Simulation summary

According to DFT (r2SCAN), CaFe2P4 in I4/mmm has a unit cell volume of 227.1 Å³ and a number of formula units Z of 2. According to hybrid DFT (HSE06), Mg5Si in P-62m has a unit cell volume (Z = 1) of 125.3 Å³. According to DFT-PBE, CsCuMnS2 in I-4m2 has a cell volume (10 atoms) of 229.8 Å³. According to r²SCAN+rVV10, PdInTe4 in C2/c has a unit cell volume (24 atoms) of 654.0 Å³. According to DFT-PBEsol, BiSbAs2O10 in P-1 has a cell volume V of 204.0 Å³ and a number of formula units Z of 1. According to r²SCAN+rVV10, Mg(NH3)2Cl2 in Imma has a unit cell volume of 484.0 Å³ and a number of formula units Z of 4. According to r²SCAN+rVV10, YHBr2 in P6_3/mmc has a unit-cell volume (8 atoms) of 176.6 Å³ and a volume per atom of 22.07 Å³. According to DFT (r2SCAN), CaPdGa2 in Cmcm has a conventional cell volume (16 atoms) of 303.0 Å³ and a volume per atom of 18.94 Å³. According to DFT (r2SCAN), K2Nb4O11 in Cm has a cell volume V (34 atoms) of 484.5 Å³ and a volume per atom of 14.25 Å³. According to r²SCAN+SOC, Pt5AlGe in P4/mmm has a unit-cell volume of 108.6 Å³ and a number of atoms in the cell of 7. At the EAM (force field) level, PtCu3 in C2/m shows a cell volume V of 94.72 Å³ and a number of atoms in the cell of 8. At the DFT-PBEsol level, Li3Ru3PdO8 in R-3m shows a volume of the conventional unit cell (hexagonal axes, Z = 3) of 448.5 Å³. According to r²SCAN+rVV10, FeCo3 in I4/mmm has a unit cell volume of 87.48 Å³ and a number of formula units Z of 2. At the DFT (r2SCAN) level, Sr3Bi2O8 in R-3m shows a unit cell volume (hexagonal axes, 39 atoms) of 661.7 Å³. According to r²SCAN+rVV10, Ba(OH)2·2H2O in Cm has a cell volume of 206.8 Å³ and a number of atoms in the cell of 22. According to DFT (r2SCAN), Cu3Au-type Pt3In has a unit cell volume (Z = 1) of 64.69 Å³. According to MACE-MPA-0 (machine-learned potential), NaAuS2 in C2/m has a unit cell volume (Z = 2) of 195.6 Å³. According to DFT (r2SCAN), YNbGe in P4/nmm has a unit cell volume of 127.4 Å³, a number of formula units Z of 2 and a volume per atom of 21.24 Å³. According to HSEsol, AlNb2W3 in P2/m has a unit-cell volume of 95.81 Å³, a number of atoms in the cell of 6 and a volume per atom of 15.97 Å³. According to r²SCAN+rVV10, SnBiO2Cl in I4mm has a unit cell volume (Z = 2) of 186.2 Å³. According to DFT-PBE, CsSrF3 in Pm-3m has a volume of the unit cell of 111.6 Å³ and a number of atoms in the cell of 5. At the BEEF-vdW level, Zr4Os in P-1 shows a cell volume of 104.6 Å³ and a number of atoms in the cell of 5. At the PET-OMAD-S (machine-learned potential) level, Ti3Ta2Al11 in P4mm shows a cell volume of 249.5 Å³ and a number of formula units Z of 1. According to DFT (r2SCAN), SnGe2Si in I-42d has a volume of the unit cell of 394.4 Å³ and a number of formula units Z of 4. At the DFT (r2SCAN) level, Zr4BN3 in Pm-3m shows a volume of the conventional unit cell (8 atoms) of 101.0 Å³. At the MACE-MPA-0 (machine-learned potential) level, RuRh2Zn in P4/mmm shows a unit cell volume of 55.65 Å³ and a number of atoms in the cell of 4. According to DFT (r2SCAN), IrPtNi2Al4 in C2/m has a cell volume of 207.7 Å³ and a number of atoms in the cell of 16. At the DFT (LDA) level, alpha-Co in P6_3/mmc shows a volume of the unit cell of 19.98 Å³ and a number of atoms in the cell of 2. According to r²SCAN+U, CaV2O4 in P2_1/m has a unit cell volume of 335.2 Å³, a number of atoms in the cell of 28 and a volume per atom of 11.97 Å³. According to SevenNet-0 (machine-learned potential), TaW in Cmmm has a conventional cell volume (Z = 2) of 68.45 Å³. According to DFT-PBEsol, Rb2Au2Ti2PN3 in Fmm2 has a cell volume V of 947.3 Å³ and a number of formula units Z of 4. At the DFT (r2SCAN) level, CsBaSb in Pnma shows a cell volume of 583.6 Å³ and a number of atoms in the cell of 12.